Computed values

We ran r2SCAN+rVV10 on rhombohedral CsGeBr3 [R3m] and found that its P_s is 19.5 μC/cm², its switching energy barrier ΔE (upper limit) is 9.7 meV/atom, its polar well depth ΔE per atom (upper bound) is 9.7 meV/atom, its upper limit of the intrinsic coercive field is 3.8 MV/cm and its energy of the nonpolar reference structure relative to the polar phase is 9.7 meV/atom.